Computed values

[r²SCAN] tetragonal Fe4Ni5Pt4 [I4/m]: main component Vzz of the EFG tensor at Fe = -2.92 ×10²¹ V/m², ηQ(Fe) = 0.52
[r²SCAN] hexagonal TmNi2Al3 (11-20) [P6/mmm], terminated by a half layer of Al, with Tm3Ni2Al beneath: E_vac − EF = 4.0 eV